At the r2SCAN level, hexagonal NdPdSn [P-62m, No. 189] shows an elastic constant (C11) of 152 GPa, an elastic constant (C12) of 57.8 GPa, an elastic constant (C13) of 74.6 GPa, an elastic constant (C33) of 140 GPa and an elastic constant (C44) of 51.9 GPa.

At the r2SCAN level, monoclinic calcium triphosphide (CaP3) [C2/m, No. 12] (remark: elastically unstable) shows an elastic constant (C11) of 113 GPa, an elastic constant (C12) of 37.1 GPa, an elastic constant (C13) of 37.0 GPa, an elastic constant (C22) of 139 GPa, an elastic constant (C23) of 3.0 GPa and an elastic constant (C33) of 99.4 GPa.

At the r2SCAN+rVV10 level, triclinic CuH10As4O16 [P-1, No. 2] shows an elastic constant (C44) of 23.8 GPa, an elastic constant (C55) of 20.0 GPa, an elastic constant (C66) of 23.7 GPa, an elastic constant (C14) of 5.1 GPa, an elastic constant (C15) of -7.9 GPa and an elastic constant (C16) of -1.0 GPa.

According to r2SCAN, TlSmW2O8 [C2/c] has an elastic constant (C11) of 136 GPa, an elastic constant (C12) of 72.3 GPa, an elastic constant (C13) of 70.9 GPa, an elastic constant (C22) of 177 GPa, an elastic constant (C23) of 92.5 GPa and an elastic constant (C33) of 166 GPa.